DFT results

Ca2BN2H (space group Pnma), at 300 K
functional: r2SCAN meta-GGA
lattice thermal conductivity along the a axis: 3.3 W m⁻¹ K⁻¹
phonon thermal conductivity along b: 7.7 W m⁻¹ K⁻¹
lattice thermal conductivity κ_l in the c direction: 2.9 W m⁻¹ K⁻¹

SrZnOSe (space group P63mc), at 300 K
functional: r2SCAN meta-GGA
lattice thermal conductivity along the a axis: 5.7 W m⁻¹ K⁻¹
phonon thermal conductivity along b: 5.7 W m⁻¹ K⁻¹
lattice thermal conductivity κ_l in the c direction: 3.2 W m⁻¹ K⁻¹

Zr2Te (space group #62), at 600 K
functional: r2SCAN meta-GGA
remark: metallic, and in good metals electrons carry most of the heat; the lattice part leaves out scattering by electrons, so may be too high
phononic part of the thermal conductivity: 2.2 W m⁻¹ K⁻¹
isotopically pure κ_ph: 2.2 W m⁻¹ K⁻¹
κ_ph with boundary scattering for 100 nm grains: 1.7 W m⁻¹ K⁻¹
phonon thermal diffusivity D_ph: 1.2 mm²/s
C_V: 1.78 MJ/(m³ K)
heat-capacity-weighted anharmonic phonon linewidth as a percentage of frequency: 1.3

TaFeNi2O6 (space group #146), at 300 K
functional: r2SCAN+U
lattice thermal conductivity along the a axis: 8.2 W m⁻¹ K⁻¹
phonon thermal conductivity along b: 8.2 W m⁻¹ K⁻¹
lattice thermal conductivity κ_l in the c direction: 8.2 W m⁻¹ K⁻¹

VBa2S3F2 (space group #62), at 300 K
functional: r2SCAN meta-GGA
lattice thermal conductivity along the a axis: 2.9 W m⁻¹ K⁻¹
phonon thermal conductivity along b: 2.2 W m⁻¹ K⁻¹
lattice thermal conductivity κ_l in the c direction: 1.9 W m⁻¹ K⁻¹

B19 MoRh (space group Pmma), at 600 K
functional: r2SCAN meta-GGA
remark: metallic, and in good metals electrons carry most of the heat; the lattice part leaves out scattering by electrons, so may be too high
phononic part of the thermal conductivity: 10 W m⁻¹ K⁻¹
isotopically pure κ_ph: 11 W m⁻¹ K⁻¹
κ_ph with boundary scattering for 100 nm grains: 8.7 W m⁻¹ K⁻¹
phonon thermal diffusivity D_ph: 3.7 mm²/s
C_V: 2.82 MJ/(m³ K)
heat-capacity-weighted anharmonic phonon linewidth as a percentage of frequency: 0.95

Ag2CaO4 (space group #88), at 600 K
functional: r2SCAN meta-GGA
phononic part of the thermal conductivity: 5.5 W m⁻¹ K⁻¹
isotopically pure κ_ph: 5.5 W m⁻¹ K⁻¹
κ_ph with boundary scattering for 100 nm grains: 4.1 W m⁻¹ K⁻¹
phonon thermal diffusivity D_ph: 1.8 mm²/s
C_V: 3.06 MJ/(m³ K)
heat-capacity-weighted anharmonic phonon linewidth as a percentage of frequency: 2.5

half-Heusler CoZrAs, at 600 K
functional: r2SCAN meta-GGA
phononic part of the thermal conductivity: 11 W m⁻¹ K⁻¹
isotopically pure κ_ph: 11 W m⁻¹ K⁻¹
κ_ph with boundary scattering for 100 nm grains: 8.6 W m⁻¹ K⁻¹
phonon thermal diffusivity D_ph: 4.3 mm²/s
C_V: 2.49 MJ/(m³ K)
heat-capacity-weighted anharmonic phonon linewidth as a percentage of frequency: 0.97

GaBiTe (space group #6), at 300 K
functional: r2SCAN+rVV10
phononic part of the thermal conductivity: 2.7 W m⁻¹ K⁻¹
isotopically pure κ_ph: 2.7 W m⁻¹ K⁻¹
κ_ph with boundary scattering for 100 nm grains: 1.7 W m⁻¹ K⁻¹
phonon thermal diffusivity D_ph: 2.3 mm²/s
C_V: 1.15 MJ/(m³ K)
heat-capacity-weighted anharmonic phonon linewidth as a percentage of frequency: 0.96

HgBeSe2 (space group I-42d), at 300 K
functional: r2SCAN meta-GGA
phononic part of the thermal conductivity: 1.5 W m⁻¹ K⁻¹
isotopically pure κ_ph: 1.5 W m⁻¹ K⁻¹
κ_ph with boundary scattering for 100 nm grains: 0.91 W m⁻¹ K⁻¹
phonon thermal diffusivity D_ph: 0.90 mm²/s
C_V: 1.66 MJ/(m³ K)
heat-capacity-weighted anharmonic phonon linewidth as a percentage of frequency: 3.2

CsAu3S2 (space group P-3m1), at 300 K
functional: r2SCAN+rVV10
phononic part of the thermal conductivity: 0.66 W m⁻¹ K⁻¹
isotopically pure κ_ph: 0.66 W m⁻¹ K⁻¹
κ_ph with boundary scattering for 100 nm grains: 0.59 W m⁻¹ K⁻¹
phonon thermal diffusivity D_ph: 0.47 mm²/s
C_V: 1.40 MJ/(m³ K)
heat-capacity-weighted anharmonic phonon linewidth as a percentage of frequency: 3.0

AlLaTe3 (space group #12), at 600 K
functional: r2SCAN+rVV10
phononic part of the thermal conductivity: 0.84 W m⁻¹ K⁻¹
isotopically pure κ_ph: 0.84 W m⁻¹ K⁻¹
κ_ph with boundary scattering for 100 nm grains: 0.69 W m⁻¹ K⁻¹
phonon thermal diffusivity D_ph: 0.67 mm²/s
C_V: 1.25 MJ/(m³ K)
heat-capacity-weighted anharmonic phonon linewidth as a percentage of frequency: 4.6

MnBi2F12 (space group #1), at 300 K
functional: r2SCAN+U
phononic part of the thermal conductivity: 0.80 W m⁻¹ K⁻¹
isotopically pure κ_ph: 0.80 W m⁻¹ K⁻¹
κ_ph with boundary scattering for 100 nm grains: 0.74 W m⁻¹ K⁻¹
phonon thermal diffusivity D_ph: 0.31 mm²/s
C_V: 2.58 MJ/(m³ K)
heat-capacity-weighted anharmonic phonon linewidth as a percentage of frequency: 7.2

AgGeF6 (space group #2), at 300 K
functional: r2SCAN meta-GGA
lattice thermal conductivity along the a axis: 3.3 W m⁻¹ K⁻¹
phonon thermal conductivity along b: 2.7 W m⁻¹ K⁻¹
lattice thermal conductivity κ_l in the c direction: 4.1 W m⁻¹ K⁻¹

MgCa3O4 (space group #65), at 300 K
functional: r2SCAN meta-GGA
phononic part of the thermal conductivity: 7.1 W m⁻¹ K⁻¹
isotopically pure κ_ph: 7.2 W m⁻¹ K⁻¹
κ_ph with boundary scattering for 100 nm grains: 4.7 W m⁻¹ K⁻¹
phonon thermal diffusivity D_ph: 2.6 mm²/s
C_V: 2.70 MJ/(m³ K)
heat-capacity-weighted anharmonic phonon linewidth as a percentage of frequency: 3.7

TaRhSr4O8 (space group #65), at 300 K
functional: r2SCAN meta-GGA
phononic part of the thermal conductivity: 3.0 W m⁻¹ K⁻¹
isotopically pure κ_ph: 3.0 W m⁻¹ K⁻¹
κ_ph with boundary scattering for 100 nm grains: 2.5 W m⁻¹ K⁻¹
phonon thermal diffusivity D_ph: 1.3 mm²/s
C_V: 2.41 MJ/(m³ K)
heat-capacity-weighted anharmonic phonon linewidth as a percentage of frequency: 3.7

Al3K4Si3O12Cl sodalite, at 300 K
functional: r2SCAN meta-GGA
phononic part of the thermal conductivity: 2.3 W m⁻¹ K⁻¹
isotopically pure κ_ph: 2.3 W m⁻¹ K⁻¹
κ_ph with boundary scattering for 100 nm grains: 1.8 W m⁻¹ K⁻¹
phonon thermal diffusivity D_ph: 1.4 mm²/s
C_V: 1.67 MJ/(m³ K)
heat-capacity-weighted anharmonic phonon linewidth as a percentage of frequency: 2.9

ordered inverse spinel Ga2MgO4 (space group #91), at 600 K
functional: r2SCAN meta-GGA
lattice thermal conductivity along the a axis: 12 W m⁻¹ K⁻¹
phonon thermal conductivity along b: 12 W m⁻¹ K⁻¹
lattice thermal conductivity κ_l in the c direction: 13 W m⁻¹ K⁻¹

NaHoNiWO6 (space group P21), at 300 K
functional: r2SCAN+U
lattice thermal conductivity along the a axis: 4.7 W m⁻¹ K⁻¹
phonon thermal conductivity along b: 4.6 W m⁻¹ K⁻¹
lattice thermal conductivity κ_l in the c direction: 3.7 W m⁻¹ K⁻¹

GaSr3P3 (space group #64), at 300 K
functional: r2SCAN+rVV10
lattice thermal conductivity along the a axis: 2.3 W m⁻¹ K⁻¹
phonon thermal conductivity along b: 2.6 W m⁻¹ K⁻¹
lattice thermal conductivity κ_l in the c direction: 2.8 W m⁻¹ K⁻¹

MnZnF6 (space group #163), at 600 K
functional: r2SCAN+U
lattice thermal conductivity along the a axis: 2.3 W m⁻¹ K⁻¹
phonon thermal conductivity along b: 2.3 W m⁻¹ K⁻¹
lattice thermal conductivity κ_l in the c direction: 3.0 W m⁻¹ K⁻¹

HfTi2Pt4Sb4 (space group I-42m), at 300 K
functional: r2SCAN meta-GGA
phononic part of the thermal conductivity: 9.7 W m⁻¹ K⁻¹
isotopically pure κ_ph: 9.8 W m⁻¹ K⁻¹
κ_ph with boundary scattering for 100 nm grains: 4.5 W m⁻¹ K⁻¹
phonon thermal diffusivity D_ph: 5.4 mm²/s
C_V: 1.80 MJ/(m³ K)
heat-capacity-weighted anharmonic phonon linewidth as a percentage of frequency: 0.49

NaI3O8 (space group #81), at 300 K
functional: r2SCAN meta-GGA
phononic part of the thermal conductivity: 0.86 W m⁻¹ K⁻¹
isotopically pure κ_ph: 0.87 W m⁻¹ K⁻¹
κ_ph with boundary scattering for 100 nm grains: 0.80 W m⁻¹ K⁻¹
phonon thermal diffusivity D_ph: 0.42 mm²/s
C_V: 2.04 MJ/(m³ K)
heat-capacity-weighted anharmonic phonon linewidth as a percentage of frequency: 4.5

Mn2Sr2BaSi4O14 (space group #5), at 600 K
functional: r2SCAN+U
phononic part of the thermal conductivity: 1.9 W m⁻¹ K⁻¹
isotopically pure κ_ph: 1.9 W m⁻¹ K⁻¹
κ_ph with boundary scattering for 100 nm grains: 1.7 W m⁻¹ K⁻¹
phonon thermal diffusivity D_ph: 0.68 mm²/s
C_V: 2.88 MJ/(m³ K)
heat-capacity-weighted anharmonic phonon linewidth as a percentage of frequency: 3.6